First-principles data

rock-salt SnP (Fm-3m); the RPA on the bulk modulus (on r2SCAN's orbitals); RPA bulk modulus 86 GPa
GaP; the RPA on the bulk modulus (on r2SCAN's orbitals); RPA bulk modulus 91.2 GPa [measured: bulk modulus 88.3 GPa]